DFT results

Calculations on FeAgCl3I in P1 with HSE06 yield a cell volume V of 213.2 Å³ and a number of formula units Z of 1.